Calculated properties

DD-r2SCANH with spin-orbit coupling run on ScInS₃ (Fddd) finished: energy by which the lowest direct gap exceeds the band gap with the DD-r2SCANH functional = 0.21 eV
r2SCAN meta-GGA run on Nb5Mn (P4/mmm) finished: G = 26.7 GPa, tensile modulus = 75.4 GPa, lateral contraction ratio ν = 0.41, calculated density = 8.35 g/cm^3, bulk modulus −V(∂P/∂V) = 144 GPa, universal anisotropy = 1.2
r2SCAN+rVV10 with HSE06 band edges run on wurtzite GaSb (P63mc), Ga vacancy, in the growth that favours it most finished: ΔEf(q = +1) with the Fermi energy at the VBM = 2.59 eV, ΔEf(q = 0) with the Fermi energy at the VBM = 2.07 eV, ΔEf(q = -1) with the Fermi energy at the VBM = 2.10 eV, ΔEf(q = -2) with the Fermi energy at the VBM = 2.21 eV, ΔEf(q = -3) with the Fermi energy at the VBM = 2.58 eV
r2SCAN+rVV10 run on TlAg₂RhCl₈ (P2/m) finished: shortest Rh–Cl bond length = 2.35 Å, shortest Tl–Cl bond length = 2.56 Å, shortest Ag–Cl bond length = 2.61 Å
r2SCAN meta-GGA run on Ag₂In₈Ga (C2/m) finished: width of the hyperbolic frequency range = 0.00 eV, average interband dielectric loss factor ε″ over the 800–2500 nm band = 87
r2SCAN + spin-orbit coupling run on lithium hexafluorozirconate (Li₂ZrF₆) (P3̄1m), free holes (remark: The holes are so heavy that they may hop rather than move in bands, which the calculation assumes) finished: S (300 K, doping 1e+18 cm⁻³) = 884 μV K⁻¹, S (300 K, doping 1e+19 cm⁻³) = 686 μV K⁻¹, S (300 K, doping 1e+20 cm⁻³) = 488 μV K⁻¹, S (300 K, doping 1e+21 cm⁻³) = 294 μV K⁻¹
r2SCAN+rVV10 run on GaCr₃Te₈ (P3̄m1) finished: E_exfol = 24.8 meV/Å^2, exfoliation energy without dispersion correction = 9.6 meV/Å^2
r2SCAN meta-GGA run on Y₂FeSi₂ (Immm) finished: magnetic moment per atom = 0.00 μ_B/atom
r2SCAN+rVV10 with HSE06 band edges run on P2₁/c La₂Si₂O₇(011)/F4̄3m AlAs(110) interface finished: valence band offset of La₂Si₂O₇ with respect to AlAs = -2.40 eV, conduction band offset of La₂Si₂O₇ with respect to AlAs = 2.57 eV
PBEsol+DMFT run on MgVI4 (R-3m), +2.4% uniaxial strain along [11-20] finished: highest long-lived on-site d-electron moment in the paramagnetic (PM) phase = 3.025 μ_B, maximum equal-time d-shell moment = 3.113 μ_B
r2SCAN meta-GGA run on Li₂BeGeSe₄ (I4̄) finished: Be-site Vzz = 0.044 ×10²¹ V/m², Be-site field-gradient asymmetry parameter = 0.00, magnitude of the Be quadrupole coupling constant = 0.057 MHz, frequency of the uppermost Be NQR line = 0.028 MHz, Ge-site Vzz = 0.17 ×10²¹ V/m², Ge-site field-gradient asymmetry parameter = 0.00
r2SCAN meta-GGA run on Pt2RhAl (Fmmm) finished: V/N = 14.4 Å3/atom